Formula, Symmetry, Functional, Result
demicheleite-(Br) (bismuth sulfobromide), No. 62, rVV10, cell volume 337.9 Å³; number of atoms in the cell 12; volume per atom 28.16 Å³
Cs2ZnTiO4, No. 4, r2SCAN, unit cell volume (Z = 2) 304.0 Å³